GGA-PBEsol predicts that CaPt2AlSi in P4/nmm has a conventional cell volume of 176.9 Å³ and a number of atoms in the cell of 10.
SevenNet-l3i5 (machine-learned potential) gives Pt1 Sn2 in P31m, #157 a unit cell volume (Z = 3) of 211.0 Å³.
r²SCAN predicts that C4 La1 Ni2 in I41/amd, #141 has a unit cell volume (28 atoms) of 315.3 Å³.
r²SCAN gives Co6 Ir1 in R-3, #148 a unit cell volume (hexagonal axes) of 242.3 Å³ and a number of formula units Z of 3.
r²SCAN+rVV10 predicts that GaC3H7S2 in P-1, #2 has a unit cell volume of 287.6 Å³ and a number of formula units Z of 2.
EAM (force field) predicts that Al5 W3 in P4/mmm, #123 has a unit cell volume of 137.3 Å³, a number of formula units Z of 1 and a volume per atom of 17.16 Å³.
PET-OMat-S (machine-learned potential) predicts that orthorhombic PdSn has a unit cell volume (8 atoms) of 159.3 Å³.
SevenNet-0 (machine-learned potential) predicts that As2 Mg1 O6 in P-421m, #113 has a volume of the unit cell (18 atoms) of 183.0 Å³.
HSE06+D3 predicts that magnesium bromide chloride (MgBrCl) in P3m1, #156 has a cell volume V of 70.38 Å³ and a number of formula units Z of 1.
GGA-PBEsol gives As1 Ga4 P3 in R3m, #160 a cell volume (hexagonal axes) of 497.3 Å³ and a number of atoms in the cell of 24.
HSE gives N3 Ta1 Zr1 in Pnma, #62 a conventional cell volume (Z = 4) of 212.1 Å³ and a volume per atom of 10.60 Å³.
PET-MAD-S 1.6 (machine-learned potential) predicts that Al2 C1 F1 Hf4 in P-3m1, #164 has a unit cell volume of 132.8 Å³ and a number of atoms in the cell of 8.
CHGNet 0.3.0 (machine-learned potential) gives Ni1 O6 Ti2 Zn1 in R3, #146 a cell volume (hexagonal axes, Z = 3) of 315.8 Å³.
r²SCAN+rVV10 predicts that In2 Se5 Te1 in P1, #1 has a unit-cell volume (48 atoms) of 1371 Å³ and a volume per atom of 28.56 Å³.
r²SCAN+rVV10 gives scandium difluoride (ScF2) in P-3m1, #164 a conventional cell volume of 40.20 Å³ and a number of atoms in the cell of 3.
GGA-PBEsol predicts that ScIn2N3 in Immm has a unit cell volume (12 atoms) of 145.7 Å³.